Simulation summary

crystal & method & remark & result \\
\hline
SrSe (100) [Fm-3m]/AgAlSe2 (101) [I-42d] heterojunction & r²SCAN+rVV10 with HSE06 band edges & - & hole barrier from the film into the substrate 0.629 eV; electron barrier from the substrate into the film 1.26 eV \\
P4/nmm LaOF(001) on Pnma SrSnO3(010) & r²SCAN+rVV10 with HSE06 band edges & - & hole barrier from the film into the substrate 0.92 eV; electron barrier from the substrate into the film 3.74 eV \\
Li3NbO4 (110) [I-43m]/InGaP2 (100) [P-4m2] [zincblende (110)] heterojunction & r²SCAN+rVV10 with HSE06 band edges & - & hole barrier from the film into the substrate -2.55 eV; electron barrier from the substrate into the film 1.15 eV \\
I4/mcm Ba3TiS5(001) on P4/nmm BiOF(001) & r²SCAN+rVV10 with HSE06 band edges & - & hole barrier from the film into the substrate 2.33 eV \\
La2Si2O7 (011) [P21/c]/GdTaO4 (001) [P2/c] heterojunction & r²SCAN+rVV10 with HSE06 band edges & 4f levels left out & hole barrier from the film into the substrate -0.27 eV; electron barrier from the substrate into the film 1.07 eV \\
MgO (100) [Fm-3m]/Li2AgSb (100) [F-43m] heterojunction & r²SCAN+rVV10 with HSE06 band edges & - & hole barrier from the film into the substrate -4.64 eV; electron barrier from the substrate into the film 1.39 eV \\
I-42d AgInSe2(110) on F-43m ZnTe(110) & r²SCAN+rVV10 with HSE06 band edges & - & hole barrier from the film into the substrate -0.361 eV; electron barrier from the substrate into the film -1.51 eV \\
Ba2SnO4 (001) [I4/mmm]/RbMnF3 (100) [Pm-3m] heterojunction & r²SCAN+rVV10 with HSE06 band edges & - & hole barrier from the film into the substrate -0.122 eV; electron barrier from the substrate into the film -1.19 eV \\
F-43m AlP(100) on P-4m2 Ga2AsP(001) [zincblende (100)], fit 4 & r²SCAN+rVV10 & not checked against measurements & hole barrier from the film into the substrate -0.92 eV; electron barrier from the substrate into the film -0.43 eV \\
F-43m ScPtSb(110) on Fd-3m Ge(110), fit 2 & r²SCAN+rVV10 with HSE06 band edges & - & hole barrier from the film into the substrate -0.0414 eV; electron barrier from the substrate into the film 0.0647 eV \\